Simulation summary

Calculations on rhombohedral Mg2Pd2In (R-3m, #166) with r²SCAN yield a ρλ product along the least favorable axis of 14.8 ×10⁻¹⁶ Ω m².
With r²SCAN, we obtain for hexagonal Ba2Sr3Al6 (P-6m2, #187) a ρλ product along the least favorable axis of 33.7 ×10⁻¹⁶ Ω m² and a degree of transport spin polarisation of 4 %.
With r²SCAN, we obtain for hexagonal V4SnGeN2 (P-6m2, #187) a ρλ product along the least favorable axis of 44.5 ×10⁻¹⁶ Ω m² and a degree of transport spin polarisation of -12 %.
Calculations on orthorhombic Sc6RuPd5 (Cmmm, #65) with r²SCAN yield a ρλ product along the least favorable axis of 10.8 ×10⁻¹⁶ Ω m².
Calculations on monoclinic YAg2Te3 (C2/m, #12) with r2SCAN+rVV10 yield a ρλ product along the least favorable axis of 77.3 ×10⁻¹⁶ Ω m².
With r²SCAN, we obtain for tetragonal YMg6Zr (P4/mmm, #123) a ρλ product along the least favorable axis of 34.9 ×10⁻¹⁶ Ω m².
With r²SCAN, we obtain for orthorhombic ScTi3N4 (Cmmm, #65) a ρλ product along the least favorable axis of 8.74 ×10⁻¹⁶ Ω m².
With r²SCAN, we obtain for monoclinic Pd6PtAg2 (C2/m, #12) a ρλ product along the least favorable axis of 11.9 ×10⁻¹⁶ Ω m² and a degree of transport spin polarisation of 20 %.
With r²SCAN, we obtain for rhombohedral La4PtAg2In (R-3m, #166) a ρλ product along the least favorable axis of 23.3 ×10⁻¹⁶ Ω m².
Calculations on tetragonal MgIn (P4/mmm, #123) with r²SCAN yield a ρλ product along the least favorable axis of 8.81 ×10⁻¹⁶ Ω m².
Calculations on Y3TiBi5 (P63/mcm) with r2SCAN+rVV10 yield a ρλ product along the least favorable axis of 56.7 ×10⁻¹⁶ Ω m².
Calculations on tetragonal ScTiAl2 (P4/mmm, #123) with r²SCAN yield a ρλ product along the least favorable axis of 12.1 ×10⁻¹⁶ Ω m² and a degree of transport spin polarisation of 4 %.